Simulation summary

Compound & Functional & Remark & Result \\
\hline
cubic aluminum phosphide (111)A/cubic aluminum arsenide (111)B, coincidence cell 4 & r2SCAN+rVV10 & not checked against measurements & valence offset (film less substrate) -0.67 eV; conduction offset (film less substrate) -0.46 eV \\
perovskite SrBiO$_{3}$(10$\bar{1}$)/monoclinic arsenic triselenide (010) & r2SCAN+rVV10 with HSE06 band edges & - & valence offset (film less substrate) -0.18 eV; conduction offset (film less substrate) -1.06 eV \\
cubic cadmium sulfide (110)/cubic indium arsenide (110) & r2SCAN+rVV10 with dielectric-dependent hybrid r2SCAN band edges & - & valence offset (film less substrate) -1.58 eV \\
hexagonal indium nitride (0001)A/tetragonal thallium indium ditelluride (110) & r2SCAN+rVV10 with HSE06 band edges & - & valence offset (film less substrate) -1.31 eV; conduction offset (film less substrate) -1.53 eV \\
zinc-blende aluminum antimonide (110)/trigonal zirconium disulfide (0001) & r2SCAN+rVV10 with HSE06 band edges & - & valence offset (film less substrate) 0.859 eV; conduction offset (film less substrate) 0.742 eV \\
perovskite gadolinium scandate (110)/tetragonal SrCu$_{2}$O$_{2}$(100) & r2SCAN+rVV10 with HSE06 band edges & 4f levels left out & valence offset (film less substrate) -1.64 eV; conduction offset (film less substrate) 1.55 eV \\
R-3m Sr2NI(10-14) on F-43m ZnTe(110) & r2SCAN+rVV10 with HSE06 band edges & - & valence offset (film less substrate) -0.136 eV; conduction offset (film less substrate) 0.630 eV \\
perovskite praseodymium scandate (001)/tetragonal tin dioxide (100) & r2SCAN+rVV10 with HSE06 band edges & 4f levels left out & valence offset (film less substrate) -0.174 eV; conduction offset (film less substrate) 3.04 eV \\